- Ba$_2$MgCdZn$_2$Se$_6$ (C2/m): DFT-r2SCAN cell volume per atom 26.0 Å3/atom
- Mg$_5$SSe$_4$ (I4/mmm): PET-OMat-S (machine-learned potential) cell volume per atom 20.3 Å3/atom
- Mg$_2$Sc$_2$Co intermetallic (I4/mmm): DFT-PBEsol cell volume per atom 19.6 Å3/atom
- B$_3$As$_2$Sb (I-4m2): PET-OMAD-S (machine-learned potential) cell volume per atom 15.0 Å3/atom